Formula & Symmetry & Case & observed & Theory & Remark & Calculated VBM–CBM gap [eV] \\
\hline
MgN$_{4}$W$_{2}$Zn & P$\bar{3}$m1 & - & - & r²SCAN & - & 0.95 \\
C$_{15}$H$_{12}$ClF$_{2}$N$_{3}$O$_{3}$ & P$\bar{1}$ & - & - & HSE & - & 2.42 \\
ordered Mg$_{0.5}$Hg$_{0.5}$Te & Amm2 & - & - & GGA-PBEsol & - & 0.52 \\
AlBGaP$_{3}$ & P3m1 & - & - & DSH & - & 1.75 \\
LaHfNbO6 & P-31c & - & - & HSE & - & 5.39 \\
MgNa$_{2}$SiTe$_{4}$ & I$\bar{4}$ & - & - & HSE & - & 2.27 \\
Pb$_{4}$SeSnTe$_{4}$ (1 1 0) surface & I4mm & 9.5 Å thick film & - & r²SCAN & - & 0.85 \\
Cd$_{3}$Ni$_{2}$ & P$\bar{3}$m1 & - & - & HSE & - & 0.00 \\
Pb2Sn2S3Te & Cm & - & - & HISS & - & 0.77 \\
Co$_{6}$NbTi & P4/mmm & - & - & GGA-PBEsol & - & 0.00 \\
Au5Al & P4/mmm & - & - & MS0 & - & 0.00 \\
LaMg$_{3}$ & - & (0001)-oriented film, with a thickness of about 8 Å & - & GGA-PBEsol & - & 0.00 \\
SbSc & P2$_{1}$3 & - & - & optB88-vdW & doubtful: the gap is so narrow that the bands may be crossed or inverted & 0.13 \\
C$_{8}$H$_{14}$NO$_{7}$V & P$\bar{1}$ & - & - & r2SCAN+rVV10 & - & 2.31 \\
cubic KO$_{3}$Ta & - & structure from r2SCAN relaxation & band gap = 3.5 eV (n-type) & QSGW & - & 5.05 \\
HfNiSi3 & P2/m & - & - & GGA-PBEsol & - & 0.00 \\